Calculations on Ni$_3$Sn [P6$_3$/mmc, hexagonal] with PBEsol+SOC yield a temperature coefficient of resistance (TCR) at room temperature of 0.37 % per K, a volume resistivity at 77 K of 1.6 micro-ohm cm, a resistivity of a 8 nm nanowire along the most favorable of the three axes at room temperature of 13 micro-ohm cm, an electronic mean free path λ at room temperature weighted by contribution to the current of 13 nm, a Drude relaxation time at room temperature of 28 fs and a carrier thermal conductivity at room temperature according to the Wiedemann–Franz law of 66 W/(m K).

Calculations on Tc(0001) [P6$_3$/mmc] deposited on Ag$_3$PS$_4$(010) [Pmn2$_1$] with r2SCAN+rVV10 (remark: this method failed a lab check: work of separation) yield a work per unit area to separate the interface into two free surfaces of 3.15 J/m2.

With DFT (r2SCAN), we obtain for AuPd$_6$Zn [C2/m, monoclinic] a G of 45.0 GPa, a modulus of elasticity of 124 GPa, a ν of 0.38, a D$_{calc}$ of 12.4 g/cc, a B of 174 GPa and an elastic anisotropy (universal index) of 1.7.

With r2SCAN+rVV10, we obtain for MoS$_8$V$_3$ [Cm, monoclinic] a C11 of 45.3 GPa, a C12 of 12.8 GPa, a C13 of 13.3 GPa, a C22 of 200 GPa, a C23 of 57.1 GPa and a C33 of 193 GPa.

With DFT (r2SCAN), we obtain for AgBaGaMg$_2$ [I4mm, tetragonal] an interband contribution to ε$_2$ at 3 eV of 7.3 and an interband contribution to ε$_2$ at 5 eV of 3.6.

With DFT (r2SCAN), we obtain for InMg$_2$Y$_3$ [P$\bar{3}$m1, trigonal] (remark: metallic, and in good metals electrons carry most of the heat) a carrier thermal conductivity at room temperature according to the Wiedemann–Franz law of 16 W/(m K), a K/μ of 1.62, a longitudinal speed of sound of 4.60 km/s, a transverse sound velocity of 2.68 km/s, a Debye-averaged speed of sound of 2.97 km/s, a Debye temperature θ$_D$ of 295 K and a minimum phonon thermal conductivity of 0.62 W/(m K).

With DFT (r2SCAN), we obtain for a dilute Al solute in AgAu2 [Immm] (remark: it replaces Ag; with a chemical potential of -0.12 eV for the replaced atom) a solution enthalpy referenced to the pure solute element of -0.59 eV.

With DFT (r2SCAN), we obtain for OsPS [P2$_1$/c, monoclinic] an E above hull of 74 meV per atom, a cohesive energy per atom of 5.39 eV atom⁻¹, a D$_{calc}$ of 9.23 g/cc and a formation energy per atom including spin-orbit coupling of -0.552 eV atom⁻¹. In experiments on OsPS (P21/c), the density is 9.24 g/cm³ (arsenopyrite type, 298 K, X-ray density).

Calculations on electrons in the conduction band of AsBaCu [P6$_3$/mmc, hexagonal] with HSE06+SOC yield a thermoelectric power (TEP) at 600 K with doping of 1e+18 per cubic centimetre of 11 μV/K, a thermoelectric power (TEP) at 600 K with doping of 1e+19 per cubic centimetre of -112 μV/K, a thermoelectric power (TEP) at 600 K with doping of 1e+20 per cubic centimetre of -176 μV/K and a thermoelectric power (TEP) at 600 K with doping of 1e+21 per cubic centimetre of -67 μV/K.

With hybrid DFT (HSE06), we obtain for ThV$_2$O$_7$·2H$_2$O [P$\bar{1}$, triclinic] a high-frequency dielectric constant ε$_∞$ of 3.44, a real part of the refractive index of 1.86, a birefringence δ of 0.087, a reflectivity below the band gap of 0.090 and an electronic part of the polarisability (α$_{el}$) of 20.3 Å³ per formula unit.

With r2SCAN+SOC, we obtain for Ni$_2$Sb$_2$ScY [Pm, monoclinic] a depth of the split-off band below the valence-band maximum of 0.12 eV, a valence-band spin splitting of 0.00 meV, a spin-splitting energy ΔE (CB) of 0.00 meV and a conduction band spin splitting parameter α$_c$ of 0.11 eV Å.

With r2SCAN+rVV10, we obtain for Rb3TlU2Te6 [C2/m] a Rb 4p PDOS per atom integrated over occupied states of 6.0, a centre of gravity of the occupied Rb 4p states with respect to the top of the valence band of -11.32 eV, a Tl 6s PDOS per atom integrated over occupied states of 1.9, a centre of gravity of the occupied Tl 6s states with respect to the top of the valence band of -4.26 eV, a Tl 6p PDOS per atom integrated over occupied states of 1.2 and a U 6d PDOS per atom integrated over occupied states of 2.4.

Calculations on C$_4$NbSi$_3$ [Cm, monoclinic] with hybrid DFT (HSE06) yield a density of states N(E) averaged over approximately E$_F$ ± 0.2 eV of 0.297 states/eV per atom.

Calculations on AgInSe$_4$Zn$_2$ [I$\bar{4}$2m, tetragonal] with DFT (r2SCAN) yield a κ$_{ph}$,a (300 K, r2SCAN BTE) of 2.68 W/(m K), a lattice thermal cond. κ$_{latt}$ ∥ b (T = 300 K, r2SCAN, Boltzmann eq.) of 2.68 W/(m K), a c-axis lattice thermal conductivity at room temperature from the Boltzmann transport equation with r2SCAN of 2.38 W/(m K), a phonon mean free path at 50% cumulative lattice thermal conductivity at room temperature (BTE, r2SCAN) of 59.8 nm, a κ$_L$ (avg., isotopically pure, 300 K, r2SCAN-BTE) of 2.61 W/(m K) and a four-phonon scattering rate of heat-carrying phonons normalized to their total rate at room temperature (Boltzmann equation, r2SCAN functional) of 23.5 %.

Calculations on p-type carriers in B$_6$Mg$_4$O$_{12}$S [I$\bar{4}$3m, cubic] with r2SCAN+SOC yield a thermoelectric power (TEP) at 900 K with doping of 1e+18 per cubic centimetre of 839 μV/K, a thermoelectric power (TEP) at 900 K with doping of 1e+19 per cubic centimetre of 640 μV/K, a thermoelectric power (TEP) at 900 K with doping of 1e+20 per cubic centimetre of 442 μV/K and a thermoelectric power (TEP) at 900 K with doping of 1e+21 per cubic centimetre of 246 μV/K.

Calculations on MgPdSi [Pnma, orthorhombic] with DFT (r2SCAN) yield a D$_{calc}$ of 5.47 g/cc, a decomposition energy ΔE$_d$ (compound minus competing phases) of 16 meV per atom, a cohesive energy per atom of 4.04 eV atom⁻¹ and a total density of states (TDOS) at E$_F$ of 0.34 per eV per atom.

With DFT (r2SCAN), we obtain for Ca$_2$NiRh$_3$Sn$_4$ [P$\bar{4}$m2, tetragonal] an electronic density of states N(E$_F$) with SO coupling of 0.69 per eV per atom.

With optB88-vdW, we obtain for FeTi$_2$ [Cmcm, orthorhombic] a density of states N(E) averaged over approximately E$_F$ ± 0.2 eV of 0.783 states/eV per atom.

Calculations on Au$_4$Bi [Imma, orthorhombic] with DFT (r2SCAN) yield a ħω_p (intraband, unscreened) of 4.90 eV, a lowest principal unscreened plasma frequency of 3.84 eV, a lowest plasmon energy of 11.09 eV, a plasmonic quality factor −ε$_1$/ε$_2$ at 633 nm of 0.41, a solar absorptance of an opaque sample of 32 % and a visible light transmittance of a 10 nm film of 20 %.

Calculations on a random alloy of Ta2V0.667Ni0.333O6 [P42/mnm] with hybrid DFT (HSE06) yield a computed band gap of 1.6 eV.

With r2SCAN+rVV10, we obtain for Nb$_3$S$_4$ [P$\bar{3}$m1, trigonal] an interband contribution to ε$_2$ at 0.5 eV of 6.6, an interband contribution to ε$_2$ at 0.75 eV of 8.6, an interband contribution to ε$_2$ at 1 eV of 12, an interband contribution to ε$_2$ at 1.25 eV of 12, an interband contribution to ε$_2$ at 1.5 eV of 12 and an interband contribution to ε$_2$ at 2 eV of 11.

With hybrid DFT (HSE06), we obtain for the (010) surface of InTiF5 [Imm2] (13.4 Å film) a conduction band minimum below the vacuum level of 5.1 eV.

With DFT (r2SCAN), we obtain for colquiriite-type F$_6$GaLiSr an enthalpy of formation of -3.4 eV atom⁻¹.

Calculations on ClIMoO$_2$ [Cc, monoclinic] with r2SCAN+rVV10 yield a Mo 4d PDOS per atom integrated over occupied states of 3.7, a centre of gravity of the occupied Mo 4d states with respect to the top of the valence band of -4.85 eV, an O 2p PDOS per atom integrated over occupied states of 4.6, a centre of gravity of the occupied O 2p states with respect to the top of the valence band of -4.37 eV, an I 5p PDOS per atom integrated over occupied states of 5.0 and a centre of gravity of the occupied I 5p states with respect to the top of the valence band of -1.46 eV.

Calculations on an atomically thin sheet of Cl$_4$GaOTa [C2, monoclinic] (N = 2 layers) with DFT (r2SCAN) yield a computed band gap of 2.1 eV.

Calculations on Au$_3$La$_4$Li [Pmm2, orthorhombic] with DFT (r2SCAN) yield an enthalpy of formation of -0.6 eV atom⁻¹.

With DFT (r2SCAN), we obtain for Al$_3$Hf$_2$Mo [R$\bar{3}$m, rhombohedral] a Bader volume averaged over Hf sites of 16.5 Å^3, a Bader volume averaged over Mo sites of 28.1 Å^3 and a Bader volume averaged over Al sites of 14.5 Å^3.

With DFT (r2SCAN), we obtain for Ga$_5$Mg$_4$Sc [P4/mmm, tetragonal] an average Bader charge of Sc of 1.35 e, an average Bader charge of Mg of 1.55 e and an average Bader charge of Ga of -1.51 e.

Calculations on AgAsMn$_3$Te$_2$ [P4/nmm, tetragonal] with r2SCAN+rVV10 yield a maximum local moment m$_{max}$ of 4.17 μ_B, a J$_s$ of 0.00 T and an energy of the lowest non-ferromagnetic order relative to the ferromagnetic state of -379 meV per magnetic atom.

With r2SCAN+rVV10 shifted to the HSE06 gap, we obtain for PSb$_3$Sr$_6$ [P2$_1$/c, monoclinic] a principal refractive index at 589 nm (6° from a) of 3.51, a refractive index at 589 nm approximately along c* of 3.67 and a refractive index along the b axis at 589 nm of 3.83.

Calculations on SrAgSn [P-62m] with HSE12s yield a computed band gap of 0.0 eV.

Calculations on In(001) [I4/mmm] deposited on Mo$_3$Ge(100) [Pm$\bar{3}$n] with r2SCAN+rVV10 yield a work per unit area to separate the interface into two free surfaces of 2.56 J/m2, a closest atomic contact across the interface of 2.71 Å and a contact potential difference Φ(film) − Φ(substrate) of -0.133 eV.